Simulation summary

| Crystal | Space group | System | Functional | Result |
|---|---|---|---|---|
| monoclinic Ba2AlGeP | P21/m | on the lattice of Ba2AlSnP | HSE | calculated band gap 0.79 eV |
| CsMg4SbAs2 | P4/mmm | - | r²SCAN+rVV10 shifted to the HSE06 gap | calculated onset above band gap 0.19 eV; onset of direct absorption at 10 per μm 3.12 eV; direct absorption at 589 nm 1.5 per μm; efficiency of an ideal solar cell 0.5 μm thick by direct absorption 20.9 % |